Calculated properties

Calculations on Na2Te (space group Fm-3m) with r2SCANh yield a volume of the unit cell of 385.7 Å³, a number of atoms in the cell of 12 and a volume per atom of 32.14 Å³.
Calculations on Cd4SSe3 (space group Amm2) with Stillinger-Weber (force field) yield a volume of the conventional unit cell of 431.2 Å³ and a number of atoms in the cell of 16.
With rev-vdW-DF2, we obtain for Se$_4$TaW (space group P-6m2, hexagonal) a cell volume V of 128.0 Å³ and a number of formula units Z of 1.
With PET-OMat-S (machine-learned potential), we obtain for GaNiTa (space group F-43m, cubic) a cell volume V (12 atoms) of 189.4 Å³.
With vdW-DF-C09, we obtain for Au$_4$BrClK$_6$ (space group I4/mmm, tetragonal) a unit cell volume (24 atoms) of 676.3 Å³.
Calculations on In$_2$O (space group Pn-3m, cubic) with PET-OMAD-S (machine-learned potential) yield a unit-cell volume of 128.6 Å³ and a number of formula units Z of 2.
With PET-OMat-S (machine-learned potential), we obtain for BiIn$_3$ (space group Fm-3m, cubic) a unit cell volume (Z = 4) of 468.0 Å³.
With MACE-MPA-0+D3(BJ) (machine-learned potential), we obtain for Ca$_3$O$_6$Sc$_2$ (space group I4/mmm, tetragonal) a unit cell volume of 303.8 Å³ and a number of atoms in the cell of 22.
With r²SCAN, we obtain for Cu$_6$NbTaTe$_8$ (space group P-4m2, tetragonal) a volume of the unit cell of 423.5 Å³ and a number of formula units Z of 1.
With PET-OMat-S+D3(BJ) (machine-learned potential), we obtain for Sr4Hf3O10 (space group I4/mmm) a unit cell volume (Z = 2) of 491.6 Å³.
With r²SCAN, we obtain for Ag$_3$La$_4$Zn$_2$ (space group P-3m1, trigonal) a unit cell volume of 230.1 Å³, a number of atoms in the cell of 9 and a volume per atom of 25.57 Å³.
Calculations on half-Heusler NbRuSb with LDA yield a volume of the conventional unit cell (Z = 4) of 224.0 Å³.
Calculations on LaMgO$_4$Y (space group P2$_1$/m, monoclinic) with r2SCAN+rVV10 yield a conventional cell volume of 387.2 Å³, a number of atoms in the cell of 28 and a volume per atom of 13.83 Å³.
Calculations on O$_4$TiW (space group P2/c, monoclinic) with MACE-MPA-0 (machine-learned potential) (remark: doubtful: it relaxed to a cell whose proportions differ from the given one's by over 8%) yield a unit cell volume of 136.5 Å³ and a number of formula units Z of 2.
With r2SCAN+U, we obtain for Na3Li5Fe4O12 (space group C2) a unit cell volume (48 atoms) of 447.4 Å³.
With RPBE, we obtain for Pt a cell volume V of 63.54 Å³, a number of atoms in the cell of 4 and a volume per atom of 15.89 Å³.
With PBEsol, we obtain for CSi$_3$ (space group R3m, rhombohedral) a cell volume V (hexagonal axes, Z = 6) of 342.3 Å³.
Calculations on O$_2$SnTl$_2$ (space group R-3m, rhombohedral) with rev-vdW-DF2 yield a unit cell volume (hexagonal axes) of 309.9 Å³ and a number of formula units Z of 3.
With PBEsol, we obtain for Al$_2$GaSb$_3$ (space group I-4m2, tetragonal) a unit cell volume (12 atoms) of 349.2 Å³.
With r²SCAN, we obtain for AgBaTe$_2$ (space group P4/nmm, tetragonal) a volume of the conventional unit cell of 255.9 Å³ and a number of atoms in the cell of 8.
Calculations on AsCl$_2$Te$_2$Y$_3$ (space group Cmmm, orthorhombic) with r²SCAN yield a cell volume of 494.7 Å³, a number of atoms in the cell of 16 and a volume per atom of 30.92 Å³.
With PBEsol, we obtain for PdRuSc$_2$ (space group P4/mmm, tetragonal) a unit cell volume of 66.19 Å³ and a number of formula units Z of 1.
Calculations on GaGe$_5$Ta$_3$ (space group C2, monoclinic) with r²SCAN yield a unit cell volume (Z = 2) of 287.8 Å³.
With r2SCAN+rVV10, we obtain for C$_8$H$_{10}$N$_2$O$_2$ (space group P2$_1$, monoclinic) a unit-cell volume of 386.8 Å³, a number of formula units Z of 2 and a volume per atom of 8.790 Å³.
With PBE, we obtain for anatase HfO$_2$ a volume of the conventional unit cell of 169.7 Å³, a number of formula units Z of 4 and a volume per atom of 14.14 Å³.
With r2SCAN+U, we obtain for Bi$_2$MnO$_6$ (space group P4$_2$/mnm, tetragonal) a unit-cell volume (18 atoms) of 234.7 Å³ and a volume per atom of 13.04 Å³.
Calculations on La4SnSiGe4 (space group P4/m) with PBEsol yield a volume of the unit cell of 244.3 Å³, a number of formula units Z of 1 and a volume per atom of 24.43 Å³.
Calculations on Ca$_3$PbSn$_2$Te$_6$ (space group C2/m, monoclinic) with LDA yield a unit cell volume (24 atoms) of 745.9 Å³.
With r²SCAN, we obtain for B1 HfN a cell volume V of 92.64 Å³ and a number of formula units Z of 4.
With MACE-MPA-0 (machine-learned potential), we obtain for AgCl$_2$I$_2$LiTl$_2$ (space group Pmm2, orthorhombic) a volume of the unit cell of 267.0 Å³ and a number of atoms in the cell of 8.
With PBEsol, we obtain for As$_8$BGa$_7$ (space group Pm, monoclinic) a volume of the conventional unit cell (16 atoms) of 340.4 Å³.
Calculations on Al$_2$As$_6$Ga$_3$In (space group P31m, trigonal) with r²SCAN yield a unit cell volume of 284.0 Å³ and a number of formula units Z of 1.